First-principles data

* RbPt2Ge2 (Fmmm): DFT (r2SCAN) magnetic moment 0.00 μB/formula unit
* CrCoB (Pnma): DFT (PBE) magnetic moment 0.00 μB/formula unit
* CoCl2 (C2/m): rev-vdW-DF2 (remark: not the ground state) magnetic moment 0.00 μB/formula unit
* ScIn2CrO6 (R3): DFT (r2SCAN) (remark: other calculations of this phase find no net moment) magnetic moment 3.0 μB/formula unit
* triclinic Cl8H2HfRb (P-1): r2SCAN+rVV10 magnetic moment 1.00 μB/formula unit
* CuZn2InSe4 (I-42m): HSE06+D3 magnetic moment 0.00 μB/formula unit
* hexagonal As3NiSr2Zn2 (P63/mmc): DFT (r2SCAN) magnetic moment 0.27 μB/formula unit
* tetragonal HfMn4Sc5 (P4/mmm): DFT (PBEsol) (remark: another spin order may be lower) magnetic moment 7.81 μB/formula unit
* ScCr2AlO6 (R3): PBEsol+U magnetic moment 6.0 μB/formula unit
* barringerite (diiron phosphide): DFT (r2SCAN) magnetic moment 3.15 μB/formula unit
* Cs2RbGdCl6 (Fm-3m): PBE+U magnetic moment 7.0 μB/formula unit
* MnCr2O4 (I41md): DFT (PBEsol) magnetic moment 0.00 μB/formula unit
* Ag3V4O12 (P1): DFT (r2SCAN) magnetic moment 0.00 μB/formula unit
* tetragonal O8Ti3V (P-4m2): DFT (r2SCAN) (remark: another spin order may be lower) magnetic moment 1.00 μB/formula unit
* hexagonal Fe5Ti2 (P6/mmm): DFT (r2SCAN) magnetic moment 8.85 μB/formula unit
* monoclinic F5FeK2 (C2/m): PBE+U magnetic moment 0.00 μB/formula unit
* orthorhombic O7PdTa2 (Pnma): r2SCAN+rVV10 magnetic moment 0.00 μB/formula unit
* orthorhombic NiNpS3Sr (Cmcm): DFT (r2SCAN) magnetic moment 3.0 μB/formula unit
* orthorhombic As2Cs2Ni2O7 (Imm2): PBE+U magnetic moment 0.00 μB/formula unit
* triclinic CaIn8Sc7Te16 (P-1): r2SCAN+rVV10 magnetic moment 0.00 μB/formula unit
* monoclinic Al2O11Te4 (Pc): hybrid DFT (HSE06) magnetic moment 0.00 μB/formula unit
* tetragonal Al4CdSSb4 (I-4): DFT (r2SCAN) magnetic moment 0.00 μB/formula unit
* monoclinic Ca2I6Zr (P2/m): r2SCAN+rVV10 magnetic moment 0.00 μB/formula unit
* tetragonal Ag4BiMg5 (P4/mmm): DFT (r2SCAN) magnetic moment 0.00 μB/formula unit
* α-eucryptite (AlLiO4Si) (R3): hybrid DFT (HSE06) magnetic moment 0.00 μB/formula unit
* Sr3Cd4Sn4 (Immm): DFT (r2SCAN) magnetic moment 0.00 μB/formula unit
* V4Cu5O12 (C2/c): hybrid DFT (HSE06) (remark: doubtful; another spin order may be lower) magnetic moment 1.00 μB/formula unit
* VB2O4 (C2/c): r2SCAN+U magnetic moment 0.00 μB/formula unit
* NaMg2Zr2N (P-3m1): DFT (r2SCAN) magnetic moment 0.00 μB/formula unit
* cubic AuLi3Te2 (Pn-3m): DFT (r2SCAN) magnetic moment 0.00 μB/formula unit
* triclinic Hg4O4Si (P1): r2SCAN+rVV10 magnetic moment 0.00 μB/formula unit
* trigonal F6GdRb3 (P-3m1): DFT (r2SCAN) (remark: the magnetic order is undecided) magnetic moment 7.0 μB/formula unit